Calculated properties

Within r2SCAN+rVV10, Pd2Ge(10-11) [P-62m] on a CaO(100) [Fm-3m] substrate (remark: this method failed a lab check: work of separation) is found to have an ideal work of separation of 1.19 J/m^2. Within r2SCAN+rVV10, Fm-3m NaF(100) on P-3m1 MgBr2(0001) is found to have an ideal work of separation of 0.20 J/m^2, a shortest interatomic distance across the interface of 3.11 Å and an interface dipole potential of -0.21 eV. Within r2SCAN+rVV10, a film of Cu(001) on ζ-Fe2N-structured W2C(111) is found to have an ideal work of separation of 3.35 J/m^2, a work of adhesion (limited to the metal's work of cohesion) of 3.35 J/m^2, a contact angle of 49.0 deg and an equilibrium interfacial distance d0 of 1.56 Å. Pd(111) [Fm-3m] on a Si2CN4(100) [Aea2] substrate was studied in r2SCAN+rVV10 (remark: this method failed a lab check: work of separation), where its ideal work of separation equals 1.67 J/m^2. Within r2SCAN+rVV10, Si(110) [Fd-3m] on a CdP2(100) [Pna21] substrate is found to have an ideal work of separation of 1.43 J/m^2, a shortest interatomic distance across the interface of 2.34 Å and an interface dipole potential of 1.07 eV. Within r2SCAN+rVV10, F-43m GaAs(100) on Cmcm Sr3Sn2O7(100) is found to have an ideal work of separation of 1.06 J/m^2, a shortest interatomic distance across the interface of 1.91 Å and an interface dipole potential of 2.71 eV. Within r2SCAN+rVV10, TaB2(10-12) [P6/mmm] on a LaSe(100) [Fm-3m] substrate is found to have an ideal work of separation of 2.10 J/m^2, a shortest interatomic distance across the interface of 2.81 Å and a Φ(TaB2) − Φ(LaSe) of 1.92 eV. LaS(100) [Fm-3m] on a NdSb(100) [Fm-3m] substrate was studied in r2SCAN+rVV10, where its ideal work of separation equals 0.90 J/m^2, its shortest interatomic distance across the interface equals 3.26 Å and its Φ(LaS) − Φ(NdSb) equals -1.91 eV. Within r2SCAN+rVV10, Re(0001) [P63/mmc] on a Gd2Ti2O7(110) [Fd-3m] substrate (remark: this method failed a lab check: work of separation) is found to have an ideal work of separation of 1.10 J/m^2. Within r2SCAN+rVV10, Co2FeAl(110) [Fm-3m] on a TiNiSn(110) [F-43m] substrate (remark: this method failed a lab check: work of separation) is found to have an ideal work of separation of 4.44 J/m^2. VTc(110) [Pm-3m] on a TaN(100) [Fm-3m] substrate, lattice match 2 was studied in r2SCAN+rVV10, where its ideal work of separation equals 3.92 J/m^2, its shortest interatomic distance across the interface equals 2.31 Å and its Φ(VTc) − Φ(TaN) equals 1.68 eV. Within r2SCAN+rVV10, Bi2Ru2O7(100) [Fd-3m] on a NiSi(001) [Pnma] substrate is found to have an ideal work of separation of 3.46 J/m^2 and a shortest interatomic distance across the interface of 1.61 Å. W2B(001) [I4/mcm] on an Al2O3(100) [C2/m] substrate was studied in r2SCAN+rVV10 (remark: this method failed a lab check: work of separation), where its ideal work of separation equals 1.47 J/m^2. Ba3As2O8(01-12) [R-3m] on a CuInS2(110) [I-42d] substrate was studied in r2SCAN+rVV10, where its ideal work of separation equals 0.829 J/m^2, its shortest interatomic distance across the interface equals 2.16 Å and its interface dipole potential equals -2.00 eV. Im-3m Li(100) on Fm-3m Al(100) was studied in r2SCAN+rVV10, where its ideal work of separation equals 1.77 J/m^2, its shortest interatomic distance across the interface equals 2.78 Å and its Φ(Li) − Φ(Al) equals -1.33 eV. Within r2SCAN+rVV10, 4H SiC(11-20) on a ZnO(10-10) [P63mc] substrate is found to have an ideal work of separation of 2.65 J/m^2, a shortest interatomic distance across the interface of 1.68 Å and an interface dipole potential of 1.08 eV. Ge2Sb2Te5(0001) [P-3m1] on a NaAlF4(010) [Cmcm] substrate was studied in r2SCAN+rVV10, where its ideal work of separation equals 0.22 J/m^2, its shortest interatomic distance across the interface equals 3.29 Å and its interface dipole potential equals 0.26 eV. InP(110) [F-43m] on a PbSe(110) [Fm-3m] substrate was studied in r2SCAN+rVV10, where its ideal work of separation equals 0.97 J/m^2, its shortest interatomic distance across the interface equals 2.68 Å and its interface dipole potential equals 0.64 eV. ErAs(100) [Fm-3m] on a SrTl(100) [Pm-3m] substrate was studied in r2SCAN+rVV10, where its ideal work of separation equals 1.28 J/m^2, its shortest interatomic distance across the interface equals 3.04 Å and its Φ(ErAs) − Φ(SrTl) equals 1.37 eV. Within r2SCAN+rVV10, BaCu2O2(100) [I41/amd] on a CoCr2O4(111) [Fd-3m] substrate, lattice match 2 is found to have an ideal work of separation of 1.66 J/m^2, a shortest interatomic distance across the interface of 1.80 Å and an interface dipole potential of -1.04 eV. Within r2SCAN+rVV10, Ac(100) [Fm-3m] on a PbTiO3(100) [Pm-3m] substrate (remark: this method failed a lab check: work of separation) is found to have an ideal work of separation of 3.19 J/m^2. Tl2PtCl6(111) [Fm-3m] on a KTbS2(0001) [R-3m] substrate was studied in r2SCAN+rVV10, where its ideal work of separation equals 0.415 J/m^2, its shortest interatomic distance across the interface equals 3.00 Å and its interface dipole potential equals 3.26 eV. GaP(110) [F-43m] on a ZnSiAs2(110) [I-42d] substrate was studied in r2SCAN+rVV10, where its ideal work of separation equals 1.93 J/m^2, its shortest interatomic distance across the interface equals 2.28 Å and its interface dipole potential equals 0.0281 eV. Within r2SCAN+rVV10, PbTi3O7(001) [P21/m] on an AgScO2(0001) [R-3m] substrate is found to have an ideal work of separation of 1.26 J/m^2, a shortest interatomic distance across the interface of 2.21 Å and an interface dipole potential of 0.840 eV.